Computed values

intermetallic LaCu2 [P6/mmm, hexagonal], Cu 2p, reference: copper, in space group 225
functional: r2SCAN
electron binding energy with the Fermi level taken as zero: 933.03 eV
binding energy shift ΔE_B: 0.33 eV
core-level binding energy shift due to initial-state effects: 0.40 eV
screening contribution to ΔE_B: -0.07 eV

cerium americium nitride Ce4AmN5 [I4/mmm, tetragonal]
functional: r2SCAN
mean net atomic charge of Ce from Bader analysis: 1.78 e
mean net atomic charge of Am from Bader analysis: 1.55 e
mean net atomic charge of N from Bader analysis: -1.73 e

potassium zinc indium selenide KZn2InSe4 [I222, orthorhombic]
functional: PBEsol
remark: doubtful
hole effective mass (harmonic mean over directions): 0.734 m₀

fcc Co(100) with a Ti5Si4(001) overlayer
functional: r2SCAN+rVV10
work of separation: 4.04 J/m²
shortest interatomic distance across the interface: 2.28 Å
contact potential difference Φ(Ti5Si4) − Φ(Co): -0.01 eV

TaTi2CN2 [P4/nmm, tetragonal], point defect H_i
functional: r2SCAN
binding energy (BE) of one additional H atom: -2.21 eV
relaxation volume Ω_rel of an interstitial hydrogen atom: 4.2 Å3
net cell magnetic moment change ΔM for one added H atom: 0.00 Bohr magnetons

indium gallium arsenide InGa2As3 [Cc, monoclinic]
functional: r2SCAN+rVV10
theoretical energy band gap: 0.64 eV

LaMgGe [P4/nmm]
functional: r2SCAN
interband imaginary permittivity ε″ at 3 eV: 19
interband imaginary permittivity ε″ at 5 eV: 6.8

RbFeHfS3 [P-1]
functional: r2SCAN
S 3p-band center vs. VBM (occupied states): -3.95 eV